First-principles data

Cu2IrO5 (P-1); r2SCAN meta-GGA; formation energy per atom: -0.68 eV atom⁻¹
Nb2Na3Se6 (P-31m, #162); r2SCAN+rVV10; formation energy per atom: -1.03 eV atom⁻¹